Computed values

Q: What does r²SCAN give for Ti2Ru4AlSi (P4/mmm)?
A: The cell volume V is 108.4 Å³, the number of formula units Z is 1 and the volume per atom is 13.55 Å³.

Task: estimate the MACE-MPA-0 (machine-learned potential) result for Sr3Au2Pb4 (C2/m).
Answer: unit-cell volume 563.1 Å³ and number of atoms in the cell 18